First-principles data

Crystal  Symmetry  System  Theory  Remark  Mean electron mass [m_e]
CuAl3Sb2Te2  P-4m2  -  GGA-PBEsol  doubtful  0.11
ordered Mg1.25Cd0.75C  P-43m, no. 215  -  HSE  -  0.09
RbNaBeBr4  P21/m, no. 11  -  r2SCAN+rVV10  -  0.35
GdBi4O8  Cm, no. 8  -  HSE  -  1.00
FrKI2  R-3m, no. 166  -  HISS  -  0.34
La8MgHf4O20  Pm, no. 6  -  r²SCAN  -  4.20
Sn2HfSiO8  Cmmm, no. 65  -  r2SCAN+rVV10  -  0.32
Mg4ZnHgAs4  P3m1  1 + 1 superlattice  r²SCAN  -  0.21
MgSb4O8  P-1, no. 2  at the lattice parameters of MgBi4O8  WC  -  0.94
SrCr2O4  Pnma  -  r2SCAN+U  -  2.30
SrB2S4  I4/m, no. 87  -  GGA-PBEsol  -  0.44
Fr3KSe2  P-4m2  -  r2SCAN+rVV10  -  0.30